Calculated properties

Te79S14Sb7 glass by r²SCAN+rVV10 (remark: a learned potential made the glass; this method failed its lab check; its conductivities tend to be low) => thermal conductivity (Allen-Feldman, 100 K) 0.139 W/m·K, thermal conductivity (Allen-Feldman, 150 K) 0.144 W/m·K, thermal conductivity (Allen-Feldman, 200 K) 0.145 W/m·K, thermal conductivity (Allen-Feldman, 250 K) 0.146 W/m·K, thermal conductivity (Allen-Feldman, 400 K) 0.147 W/m·K, thermal conductivity (Allen-Feldman, 500 K) 0.148 W/m·K
C58Si42 glass (2.608 g/cm3) by r²SCAN+rVV10 (remark: a learned potential made the glass; this method failed its lab check; its conductivities tend to be low) => thermal conductivity (Allen-Feldman, 100 K) 0.492 W/m·K, thermal conductivity (Allen-Feldman, 150 K) 0.780 W/m·K, thermal conductivity (Allen-Feldman, 200 K) 0.983 W/m·K, thermal conductivity (Allen-Feldman, 250 K) 1.12 W/m·K, thermal conductivity (Allen-Feldman, 400 K) 1.33 W/m·K, thermal conductivity (Allen-Feldman, 500 K) 1.40 W/m·K
non-crystalline Si–Zr–Al–O–N (29.4 at.% Si, 8.6 at.% Zr, 2.9 at.% Al, 16.5 at.% O and 42.6 at.% N) by r²SCAN+rVV10 (remark: a learned potential made the glass; this method failed its lab check; its conductivities tend to be low) => thermal conductivity (Allen-Feldman, 600 K) 1.31 W/m·K
C66.7H33.3 glass (1.8 g/cm3) by r²SCAN+rVV10 (remark: a learned potential made the glass; this method failed its lab check; its conductivities tend to be low) => thermal conductivity (Allen-Feldman, 100 K) 0.349 W/m·K, thermal conductivity (Allen-Feldman, 150 K) 0.564 W/m·K, thermal conductivity (Allen-Feldman, 200 K) 0.761 W/m·K, thermal conductivity (Allen-Feldman, 250 K) 0.932 W/m·K, thermal conductivity (Allen-Feldman, 400 K) 1.29 W/m·K, thermal conductivity (Allen-Feldman, 500 K) 1.44 W/m·K
B48H8N44 glass (2.924 g/cm3) by r²SCAN+rVV10 (remark: a learned potential made the glass; this method failed its lab check; its conductivities tend to be low) => thermal conductivity (Allen-Feldman, 600 K) 3.07 W/m·K
Al0.61Mg0.23Sr0.16O0.56N0.5 glass by r²SCAN+rVV10 (remark: a learned potential made the glass; this method failed its lab check; its conductivities tend to be low) => thermal conductivity (Allen-Feldman, 600 K) 1.30 W/m·K
HfO1.11N0.6 glass by r²SCAN+rVV10 (remark: a learned potential made the glass; this method failed its lab check; its conductivities tend to be low) => thermal conductivity (Allen-Feldman, 600 K) 0.974 W/m·K
Te62.5Sb33.6Ag3.9 glass by r²SCAN+rVV10 (remark: a learned potential made the glass; this method failed its lab check; its conductivities tend to be low) => thermal conductivity (Allen-Feldman, 600 K) 0.150 W/m·K
As20Te80 glass by r²SCAN+rVV10 (remark: a learned potential made the glass; this method failed its lab check; its conductivities tend to be low) => thermal conductivity (Allen-Feldman, 100 K) 0.132 W/m·K, thermal conductivity (Allen-Feldman, 150 K) 0.136 W/m·K, thermal conductivity (Allen-Feldman, 200 K) 0.138 W/m·K, thermal conductivity (Allen-Feldman, 250 K) 0.138 W/m·K, thermal conductivity (Allen-Feldman, 400 K) 0.139 W/m·K, thermal conductivity (Allen-Feldman, 500 K) 0.139 W/m·K
non-crystalline Si–Y–Al–Mg–O–N (27.4 at.% Si, 4.1 at.% Y, 3.7 at.% Al, 2.2 at.% Mg, 50 at.% O and 12.5 at.% N) by r²SCAN+rVV10 (remark: a learned potential made the glass; this method failed its lab check; its conductivities tend to be low) => thermal conductivity (Allen-Feldman, 100 K) 0.443 W/m·K, thermal conductivity (Allen-Feldman, 150 K) 0.648 W/m·K, thermal conductivity (Allen-Feldman, 200 K) 0.795 W/m·K, thermal conductivity (Allen-Feldman, 250 K) 0.903 W/m·K, thermal conductivity (Allen-Feldman, 400 K) 1.09 W/m·K, thermal conductivity (Allen-Feldman, 500 K) 1.16 W/m·K
TiO2-Al2O3-HfO2 glass (molar ratio 47.9:22.7:29.4) by r²SCAN+rVV10 (remark: a learned potential made the glass; this method failed its lab check; its conductivities tend to be low) => thermal conductivity (Allen-Feldman, 600 K) 1.23 W/m·K
HfO2-SiO2-Al2O3-MgO glass (molar ratio 57.1:25.4:5.8:11.6) by r²SCAN+rVV10 (remark: a learned potential made the glass; this method failed its lab check; its conductivities tend to be low) => thermal conductivity (Allen-Feldman, 100 K) 0.359 W/m·K, thermal conductivity (Allen-Feldman, 150 K) 0.498 W/m·K, thermal conductivity (Allen-Feldman, 200 K) 0.602 W/m·K, thermal conductivity (Allen-Feldman, 250 K) 0.678 W/m·K, thermal conductivity (Allen-Feldman, 400 K) 0.806 W/m·K, thermal conductivity (Allen-Feldman, 500 K) 0.848 W/m·K
Nb2O5-Ta2O5 glass (molar ratio 53:47) by r²SCAN+rVV10 (remark: a learned potential made the glass; the cells have voids; this method failed its lab check; its conductivities tend to be low) => thermal conductivity (Allen-Feldman, 100 K) 0.355 W/m·K, thermal conductivity (Allen-Feldman, 150 K) 0.475 W/m·K, thermal conductivity (Allen-Feldman, 200 K) 0.559 W/m·K, thermal conductivity (Allen-Feldman, 250 K) 0.620 W/m·K, thermal conductivity (Allen-Feldman, 400 K) 0.723 W/m·K, thermal conductivity (Allen-Feldman, 500 K) 0.757 W/m·K
Si0.73Al0.27O0.87N0.66 glass by r²SCAN+rVV10 (remark: a learned potential made the glass; this method failed its lab check; its conductivities tend to be low) => thermal conductivity (Allen-Feldman, 600 K) 1.53 W/m·K
Hf0.52Al0.48O0.7N0.7 glass by r²SCAN+rVV10 (remark: a learned potential made the glass; this method failed its lab check; its conductivities tend to be low) => thermal conductivity (Allen-Feldman, 100 K) 0.339 W/m·K, thermal conductivity (Allen-Feldman, 150 K) 0.491 W/m·K, thermal conductivity (Allen-Feldman, 200 K) 0.616 W/m·K, thermal conductivity (Allen-Feldman, 250 K) 0.713 W/m·K, thermal conductivity (Allen-Feldman, 400 K) 0.880 W/m·K, thermal conductivity (Allen-Feldman, 500 K) 0.935 W/m·K
amorphous In56Zn28Al16 oxide by r²SCAN+rVV10 (remark: a learned potential made the glass; this method failed its lab check; its conductivities tend to be low) => thermal conductivity (Allen-Feldman, 600 K) 0.863 W/m·K
SnO2-Ga2O3-In2O3-ZnO glass (molar ratio 53.8:18.6:9.6:17.9) by r²SCAN+rVV10 (remark: a learned potential made the glass; this method failed its lab check; its conductivities tend to be low) => thermal conductivity (Allen-Feldman, 100 K) 0.457 W/m·K, thermal conductivity (Allen-Feldman, 150 K) 0.609 W/m·K, thermal conductivity (Allen-Feldman, 200 K) 0.714 W/m·K, thermal conductivity (Allen-Feldman, 250 K) 0.787 W/m·K, thermal conductivity (Allen-Feldman, 400 K) 0.902 W/m·K, thermal conductivity (Allen-Feldman, 500 K) 0.936 W/m·K
amorphous Hf56Zr39Ti5 oxide by r²SCAN+rVV10 (remark: a learned potential made the glass; this method failed its lab check; its conductivities tend to be low) => thermal conductivity (Allen-Feldman, 600 K) 1.05 W/m·K
In2O3-SiO2-MgO glass (molar ratio 73.9:13.9:12.2) by r²SCAN+rVV10 (remark: a learned potential made the glass; this method failed its lab check; its conductivities tend to be low) => thermal conductivity (Allen-Feldman, 100 K) 0.420 W/m·K, thermal conductivity (Allen-Feldman, 150 K) 0.550 W/m·K, thermal conductivity (Allen-Feldman, 200 K) 0.639 W/m·K, thermal conductivity (Allen-Feldman, 250 K) 0.700 W/m·K, thermal conductivity (Allen-Feldman, 400 K) 0.791 W/m·K, thermal conductivity (Allen-Feldman, 500 K) 0.818 W/m·K
SiO2-TiO2 glass (molar ratio 85:15) by r²SCAN+rVV10 (remark: a learned potential made the glass; this method failed its lab check; its conductivities tend to be low) => thermal conductivity (Allen-Feldman, 600 K) 1.06 W/m·K
amorphous Si55Ca36Mg9 oxide by r²SCAN+rVV10 (remark: a learned potential made the glass; this method failed its lab check; its conductivities tend to be low) => thermal conductivity (Allen-Feldman, 100 K) 0.454 W/m·K, thermal conductivity (Allen-Feldman, 150 K) 0.613 W/m·K, thermal conductivity (Allen-Feldman, 200 K) 0.714 W/m·K, thermal conductivity (Allen-Feldman, 250 K) 0.782 W/m·K, thermal conductivity (Allen-Feldman, 400 K) 0.896 W/m·K, thermal conductivity (Allen-Feldman, 500 K) 0.936 W/m·K
SnO2-In2O3-ZnO-ZrO2 glass (molar ratio 41.9:16.3:20.9:20.9) by r²SCAN+rVV10 (remark: a learned potential made the glass; this method failed its lab check; its conductivities tend to be low) => thermal conductivity (Allen-Feldman, 600 K) 0.974 W/m·K
N38Si62 glass (2.305 g/cm3) by r²SCAN+rVV10 (remark: a learned potential made the glass; this method failed its lab check; its conductivities tend to be low) => thermal conductivity (Allen-Feldman, 600 K) 0.941 W/m·K
In2O3-SnO2-ZnO-Al2O3 glass (molar ratio 52.8:28.3:14.2:4.7) by r²SCAN+rVV10 (remark: a learned potential made the glass; this method failed its lab check; its conductivities tend to be low) => thermal conductivity (Allen-Feldman, 600 K) 0.915 W/m·K